Computed values

We ran r2SCAN+rVV10 on amorphous B0.5C0.5 (mass density 2.099 g cm⁻³) (remark: a learned potential made the glass) and found that its constant-volume specific heat (harmonic approximation, 500 K) is 1.51 kJ/(kg K) and its constant-volume specific heat (harmonic approximation, 600 K) is 1.67 kJ/(kg K). We ran r2SCAN+rVV10 on amorphous As27Te73 (remark: a learned potential made the glass) and found that its constant-volume specific heat (harmonic approximation, 100 K) is 0.178 kJ/(kg K), its constant-volume specific heat (harmonic approximation, 150 K) is 0.199 kJ/(kg K), its constant-volume specific heat (harmonic approximation, 200 K) is 0.207 kJ/(kg K), its constant-volume specific heat (harmonic approximation, 250 K) is 0.212 kJ/(kg K), its constant-volume specific heat (harmonic approximation, 300 K) is 0.214 kJ/(kg K) and its constant-volume specific heat (harmonic approximation, 400 K) is 0.216 kJ/(kg K).